Simulation summary

r2SCAN gives orthorhombic La$_{2}$IrGa$_{3}$ in Fmmm a λ$_{dip}$ (reflectance) of 550 nm and a reflectivity at the dip wavelength of 40 %.

r2SCAN predicts that tetragonal Li$_{2}$B$_{24}$C in P-4n2 has a λ$_{dip}$ (reflectance) of 490 nm and a reflectivity at the dip wavelength of 15 %.

r2SCAN predicts that orthorhombic RbPtGe$_{2}$ in Cmcm has a λ$_{dip}$ (reflectance) of 620 nm and a reflectivity at the dip wavelength of 43 %.

r2SCAN gives tetragonal LaMg$_{4}$Sn$_{2}$ in P4$_{2}$/mnm a λ$_{dip}$ (reflectance) of 520 nm and a reflectivity at the dip wavelength of 54 %.

r2SCAN gives Ca5LaIn6 in Cmmm a λ$_{dip}$ (reflectance) of 570 nm and a reflectivity at the dip wavelength of 57 %.

r2SCAN gives cubic TaNi$_{4}$Pd in F-43m a λ$_{dip}$ (reflectance) of 490 nm and a reflectivity at the dip wavelength of 52 %.

r2SCAN gives TiMnFeGa in F-43m a λ$_{dip}$ (reflectance) of 520 nm and a reflectivity at the dip wavelength of 44 %.

r2SCAN gives hexagonal Hf$_{3}$Co$_{2}$Zn$_{3}$ in P-62m a λ$_{dip}$ (reflectance) of 400 nm and a reflectivity at the dip wavelength of 48 %.

r2SCAN predicts that monoclinic La$_{3}$Y$_{2}$TaN$_{6}$ in C2/m has a λ$_{dip}$ (reflectance) of 690 nm and a reflectivity at the dip wavelength of 9 %.

r2SCAN predicts that YZrSi2 in Amm2 has a λ$_{dip}$ (reflectance) of 560 nm and a reflectivity at the dip wavelength of 43 %.

r2SCAN gives rhombohedral Rb$_{2}$Mo$_{9}$S$_{11}$ in R-3c a λ$_{dip}$ (reflectance) of 460 nm and a reflectivity at the dip wavelength of 35 %.

r2SCAN predicts that orthorhombic Ca$_{6}$Si$_{2}$Bi in Immm has a λ$_{dip}$ (reflectance) of 630 nm and a reflectivity at the dip wavelength of 39 %.

r2SCAN gives orthorhombic Sc$_{4}$Ni$_{3}$Rh in Pmmm a λ$_{dip}$ (reflectance) of 520 nm and a reflectivity at the dip wavelength of 31 %.

r2SCAN predicts that hexagonal MgCu$_{2}$In in P6$_{3}$/mmc has a λ$_{dip}$ (reflectance) of 460 nm and a reflectivity at the dip wavelength of 52 %.

r2SCAN predicts that cubic ZrRhPdGa in F-43m has a λ$_{dip}$ (reflectance) of 740 nm and a reflectivity at the dip wavelength of 38 %.

r2SCAN predicts that tetragonal LaCu$_{4}$Si$_{3}$ in P4/mmm has a λ$_{dip}$ (reflectance) of 580 nm and a reflectivity at the dip wavelength of 36 %.

r2SCAN predicts that orthorhombic Ca$_{3}$PtN in Pnma has a λ$_{dip}$ (reflectance) of 570 nm and a reflectivity at the dip wavelength of 22 %.

r2SCAN+rVV10 predicts that monoclinic PtBi$_{4}$ in C2/c has a λ$_{dip}$ (reflectance) of 600 nm and a reflectivity at the dip wavelength of 57 %.

r2SCAN predicts that hexagonal LaZrZn$_{4}$ in P6/mmm has a λ$_{dip}$ (reflectance) of 670 nm and a reflectivity at the dip wavelength of 49 %.

r2SCAN gives full-Heusler Co$_{2}$ZrSn a λ$_{dip}$ (reflectance) of 530 nm and a reflectivity at the dip wavelength of 46 %.

r2SCAN+rVV10 gives Bi2Te3-type In$_{2}$Te$_{3}$ in R-3m a λ$_{dip}$ (reflectance) of 600 nm and a reflectivity at the dip wavelength of 40 %.

r2SCAN+U gives tetragonal KCrCl$_{2}$F in P4/mmm a λ$_{dip}$ (reflectance) of 480 nm and a reflectivity at the dip wavelength of 4 %.

r2SCAN predicts that cubic Ni$_{10}$GaB$_{3}$ in Fm-3m has a λ$_{dip}$ (reflectance) of 430 nm and a reflectivity at the dip wavelength of 45 %.

r2SCAN gives monoclinic La$_{4}$CoRu in P2$_{1}$/c a λ$_{dip}$ (reflectance) of 430 nm and a reflectivity at the dip wavelength of 53 %.

r2SCAN predicts that Co2Al2Si in P-3m1 has a λ$_{dip}$ (reflectance) of 440 nm and a reflectivity at the dip wavelength of 30 %.

r2SCAN gives monoclinic Zr$_{6}$C$_{3}$ON$_{2}$ in C2/m a λ$_{dip}$ (reflectance) of 460 nm and a reflectivity at the dip wavelength of 19 %.

r2SCAN+rVV10 predicts that SrRu4Bi12 in Im-3 has a λ$_{dip}$ (reflectance) of 460 nm and a reflectivity at the dip wavelength of 56 %.

r2SCAN gives cubic HfNiPdSn in F-43m a λ$_{dip}$ (reflectance) of 490 nm and a reflectivity at the dip wavelength of 40 %.

r2SCAN predicts that rhombohedral ThPu$_{2}$C$_{2}$ in R-3m has a λ$_{dip}$ (reflectance) of 450 nm and a reflectivity at the dip wavelength of 37 %.

r2SCAN predicts that cubic MgIrSb in F-43m has a λ$_{dip}$ (reflectance) of 610 nm and a reflectivity at the dip wavelength of 44 %.

r2SCAN predicts that Ba4PtAu2 in C2/m has a λ$_{dip}$ (reflectance) of 460 nm and a reflectivity at the dip wavelength of 14 %.

r2SCAN gives tetragonal La$_{2}$Sc$_{2}$Si$_{2}$C in I4/mmm a λ$_{dip}$ (reflectance) of 420 nm and a reflectivity at the dip wavelength of 37 %.